Simulation summary

crystal & space group & theory & result \\
\hline
NbTa$_2$C$_3$ & P$\bar{3}$m1 & PET-OMat-S (machine-learned potential) & conventional cell volume 67.79 Å³; number of atoms in the cell 6 \\
SiSn2GeO8 & Cmm2 & SevenNet-0 (machine-learned potential) & conventional cell volume 255.7 Å³; number of atoms in the cell 24 \\
Ag$_5$In$_3$O$_4$ & Cmmm & PBE & conventional cell volume 423.9 Å³; number of atoms in the cell 24; volume per atom 17.66 Å³ \\
Hf2MoCu & P4/mmm & r2SCAN & conventional cell volume 70.14 Å³; number of atoms in the cell 4 \\
Ti$_3$HfSi$_4$ & Pmmm & LDA & conventional cell volume 116.3 Å³; number of formula units Z 1 \\
dichromium boride & I4/mcm & PBE & conventional cell volume 112.7 Å³; number of formula units Z 4 \\
Pm$_2$PrN$_3$ & P$\bar{3}$m1 & r2SCAN & conventional cell volume 101.9 Å³; number of atoms in the cell 6 \\
L12 Mg3In & Pm-3m & vdW-DF & conventional cell volume 95.01 Å³; number of formula units Z 1 \\